* CaMnO(SeO₃) (#19): r2SCAN+U mass per unit volume 3.75 g cm⁻³, formation energy with respect to competing phases 119 meV/atom
* Hf₃Pt₂SSe₉ (#156), lattice fixed to that of Hf₃Zr₂SSe₉: DFT-HSE06 calculated electronic band gap 1.06 eV
* Pb4SnSe3Te2 (R3m), +0.75% biaxial strain in the (11-20) plane: DFT-r2SCAN V/N 31.5 Å³/atom
* Al₂CO (aluminum monoxycarbide) (#122): DFT-r2SCAN stiffness coefficient c11 213 GPa, stiffness coefficient c12 151 GPa, stiffness coefficient c13 123 GPa, stiffness coefficient c33 282 GPa, stiffness coefficient c44 134 GPa, stiffness coefficient c66 149 GPa
* KCo₃Ru₄O₁₂ (#2): DFT-r2SCAN formation energy -1.15 eV/atom
* CaZrNi2As2 (P63/mmc): DFT-r2SCAN 3d-projected local density of states at the Fermi level per eV per calcium atom 0.22, 4d-projected local density of states at the Fermi level per eV per zirconium atom 0.71, 3d-projected local density of states at the Fermi level per eV per nickel atom 0.33, 4s-projected local density of states at the Fermi level per eV per arsenic atom 0.005, 4p-projected local density of states at the Fermi level per eV per arsenic atom 0.14
* Ba₇Mn(BO₃)₆ (#148): r2SCAN+U stiffness coefficient c11 103 GPa, stiffness coefficient c12 39.2 GPa, stiffness coefficient c13 59.3 GPa, stiffness coefficient c33 137 GPa, stiffness coefficient c44 29.5 GPa, stiffness coefficient c14 1.4 GPa
* Zr₂ZnB₂ (#65): DFT-r2SCAN EFG V_zz (Zr) -3.07 ×10²¹ V/m², Zr-site field-gradient asymmetry parameter 0.61, magnitude of the Zr quadrupole coupling constant 13.1 MHz, highest-frequency Zr NQR line 3.69 MHz, EFG V_zz (Zn) 2.25 ×10²¹ V/m², Zn-site field-gradient asymmetry parameter 0.11